Calculated properties

Cs₂S₂O₃ (space group P2₁/c, No. 14) by r²SCAN => Cs 5p orbital occupancy per atom 6.0, centroid of the occupied Cs 5p PDOS (E_VBM = 0) -7.20 eV, S 3p orbital occupancy per atom 3.0, centroid of the occupied S 3p PDOS (E_VBM = 0) -2.09 eV, O 2p orbital occupancy per atom 4.9, centroid of the occupied O 2p PDOS (E_VBM = 0) -3.40 eV
TiV₂Si₆ (space group C222, No. 21) by r²SCAN => Ti 3d orbital occupancy per atom 3.3, mean energy of the filled titanium 3d states measured from the Fermi level -2.16 eV, V 3d orbital occupancy per atom 4.2, mean energy of the filled vanadium 3d states measured from the Fermi level -2.00 eV, Si 3p orbital occupancy per atom 2.8, mean energy of the filled silicon 3p states measured from the Fermi level -4.51 eV
Ti₃Cu₄Ge₄ (space group Immm, No. 71) by r²SCAN => Ge 4p orbital occupancy per atom 3.4, mean energy of the filled germanium 4p states measured from the Fermi level -3.91 eV
NaEuCu₂F₈ (space group I422, No. 97) by r²SCAN+U => F 2p orbital occupancy per atom 5.6, centroid of the occupied F 2p PDOS (E_VBM = 0) -2.75 eV
C₁₆H₁₄N₂O (space group P-1, No. 2) by r²SCAN+rVV10 => C 2p orbital occupancy per atom 2.8, centroid of the occupied C 2p PDOS (E_VBM = 0) -5.48 eV, H 1s orbital occupancy per atom 0.7, centroid of the occupied H 1s PDOS (E_VBM = 0) -6.37 eV, O 2p orbital occupancy per atom 4.6, centroid of the occupied O 2p PDOS (E_VBM = 0) -4.19 eV
NaAgSnI₄ (space group Imma, No. 74) by r²SCAN+rVV10 => Ag 4d orbital occupancy per atom 9.9, centroid of the occupied Ag 4d PDOS (E_VBM = 0) -2.98 eV, Sn 5s orbital occupancy per atom 2.0, centroid of the occupied Sn 5s PDOS (E_VBM = 0) -5.41 eV, Sn 5p orbital occupancy per atom 1.7, I 5p orbital occupancy per atom 5.4
PbSF (space group Cmce, No. 64) by r²SCAN+rVV10 => Pb 6s orbital occupancy per atom 1.9, centroid of the occupied Pb 6s PDOS (E_VBM = 0) -7.37 eV, Pb 6p orbital occupancy per atom 1.0, centroid of the occupied Pb 6p PDOS (E_VBM = 0) -4.68 eV, S 3p orbital occupancy per atom 4.3, centroid of the occupied S 3p PDOS (E_VBM = 0) -3.39 eV
SrNiPdAs₂ (space group I-4m2, No. 119) by r²SCAN => As 4p orbital occupancy per atom 3.9, mean energy of the filled arsenic 4p states measured from the Fermi level -3.94 eV